First-principles data

[DFT (PBE)] CrSBr (space group P4₂/mmc): magnetic moment = 0.00 μB per formula unit
[DFT (r2SCAN)] SrPbTeO₆ (space group P312): magnetic moment = 0.00 μB per formula unit
[DFT (r2SCAN)] Mg3ScAlN4 (space group Pna21): magnetic moment = 0.00 μB per formula unit
[DFT (r2SCAN)] Fe₃Pd₈ (space group C2/m): magnetic moment = 12.28 μB per formula unit
[DFT (r2SCAN)] NiBi₃ (space group Pnma): magnetic moment = 0.00 μB per formula unit
[r²SCAN+rVV10] CuAu-ordered AgInSe2 (space group P-4m2): magnetic moment = 0.00 μB per formula unit
[r²SCAN+U] CuNb₂O₆ (space group P1̄): magnetic moment = 0.00 μB per formula unit
[hybrid DFT (HSE06)] Sr₂FeAuO₆ (space group R3̄) (remark: not the ground state): magnetic moment = 5.0 μB per formula unit